Computed values

BaSnS₃ [C2/c, monoclinic] by r2SCAN+rVV10 (remark: elastically unstable) -> C46 -8.9 GPa
Cs2Cu2ZrSe4 [C222] by HSE -> calculated smallest direct band-gap energy E_g,dir 2.97 eV, calculated E_g (with SOC) 2.60 eV
ScHf4N4 [I4/m] by r²SCAN -> EFG V_zz (Sc) 2.86 ×10²¹ V/m², electric field gradient asymmetry η at the scandium nucleus 0.00, size of the Sc NMR quadrupolar coupling C_Q 15.2 MHz, highest NQR transition frequency for Sc 3.26 MHz, EFG V_zz (Hf) 4.43 ×10²¹ V/m², electric field gradient asymmetry η at the hafnium nucleus 0.30
K₂AgCl₄ [P4/mmm, tetragonal] by r2SCAN+rVV10 -> minimum silver–chlorine bond distance d_min 2.43 Å, minimum potassium–chlorine bond distance d_min 3.22 Å